We ran r2SCAN on AgMn3Ni12 in P4/mmm and found that its saturation magnetization is 1.19 T and its spin polarization at EF is -59 %.
We ran r2SCAN0 on Cu4SSe7Sn2Zn2 in P1 and found that its atomic volume is 23 Å3/atom.
We ran r2SCAN+rVV10 on La6P2TeSe3 in C2/m and found that its unscreened Drude plasma energy is 3.04 eV, its unscreened plasma energy (minimum over polarisation directions) is 2.61 eV, its lowest plasmon energy is 1.69 eV, its width of the transparent region above the plasmon frequency is 0.00 eV, its percentage of solar radiation absorbed by an opaque slab is 55 % and its T_lum (film thickness 10 nm) is 78 %.
When GeMnTi in P-62m (double counting: fixed, kelvin: 600) is calculated with PBEsol+DMFT at 600 K with a fixed double counting, the magnetic-ion share of the DMFT DOS at the gap edge where that share is smaller (0 if gapless or if a wide band sets the gap) is 0.00 %.
When Zr3GeO8 in I-42m (at 600 K) is calculated with r2SCAN, the κ_lat (a axis) is 2.8 W m-1 K-1, the lattice thermal conductivity κl in the b direction is 2.8 W m-1 K-1 and the κL along c is 2.3 W m-1 K-1.
When Br8Mn2Rb3Tl in P-3m1 is calculated with HSE06, the calculated energy band gap is 4.4 eV.
When Br6CaMgSr in P-31c is calculated with r2SCAN+rVV10 shifted to the HSE06 gap, the ordinary-ray index of refraction at a wavelength of 589 nm is 1.82 and the real part of the refractive index for E ∥ c at 589 nm is 1.80.
We ran r2SCAN on AuIr2Mg3Y3 in P-62m and found that its bulk elastic modulus is 92 GPa.
When AgAuInPd in P4_2/mmc is calculated with r2SCAN, the phonon-limited basal-plane resistivity at 300 K is 7.768 uOhm cm, the c-axis electron-phonon resistivity at 300 K is 8.249 uOhm cm, the λe-ph is 0.340 and the electron mean free path at 300 K is 12.54 nm.
We ran r2SCAN on Pt2Ta3Ti3 in R32 and found that its bulk elastic modulus is 209 GPa.
We ran HSE06 on Al2Se6Zn3 in R3 and found that its magnetic moment per atom is 0.0 μB per atom.
We ran r2SCAN+rVV10 on HfSe4V in C2/m and found that its Hf 5d projected DOS at the Fermi level (states/eV per Hf atom) is 0.072, its V 3d projected DOS at the Fermi level (states/eV per V atom) is 0.63 and its Se 4p projected DOS at the Fermi level (states/eV per Se atom) is 0.19.
We ran r2SCAN+rVV10 on Bi3S4 in C2/m and found that its stiffness coefficient c46 is -0.5 GPa.
We ran HSE06 + spin-orbit coupling on electrons in TcP3 in Pnma and found that its 600 K Seebeck coefficient when doped to 1e+18 carriers per cubic centimeter is -641 uV/K, its 600 K Seebeck coefficient when doped to 1e+19 carriers per cubic centimeter is -445 uV/K, its 600 K Seebeck coefficient when doped to 1e+20 carriers per cubic centimeter is -263 uV/K and its 600 K Seebeck coefficient when doped to 1e+21 carriers per cubic centimeter is -132 uV/K.
We ran HSE06 on BrF2Rb in R-3m (on the lattice of CsBrF2) and found that its calculated energy band gap is 4.7 eV.
We ran r2SCAN on TiNiP in P-62m and found that its mean atomic spin moment of titanium including its induced spin density is 0.45 μB.